Calculated properties

Formula	Symmetry	System	Method	Closest separation of the As atom pair [Å]
cubic Mn8Al7As	No. 227	far pair	r2SCAN	5.268